DFT results

Nb3Mo3GaGe (R3, #146) by DFT-PBEsol => volume of the unit cell (hexagonal axes) 376.6 Å³, number of formula units Z 3
BiMgO2Br (Cmcm, #63) by DFT-HSE06 => volume of the unit cell (Z = 4) 371.2 Å³
tetragonal BiOCl (P4/nmm, #129) by optB86b-vdW => volume of the unit cell (Z = 2) 112.7 Å³
Cd3Zn4S6Se (R3m) by DFT-r2SCAN => volume of the unit cell (hexagonal axes) 941.9 Å³, number of atoms in the cell 42